DFT results

compound & symmetry & method & electron effective mass parallel to the layers [m₀] & DOS effective mass m$_{d}$* of the conduction band [m₀] & conduction band effective density of states N$_{c}$ at 300 K [cm^-3] & energy of the next conduction band above the lowest one [eV] & m$_{h}$ [m₀] & intralayer hole effective mass [m₀] \\
\hline
In2S3 & Pbam & r2SCAN+rVV10 & 0.19 & 0.20 & 2.2e+18 & 1.02 & 1.1 & 1.8 \\
Y(OH)$_{2}$I & P2$_{1}$/m & r2SCAN+rVV10 & 2.4 & 1.7 & 5.6e+19 & 0.57 & 0.65 & 0.45 \\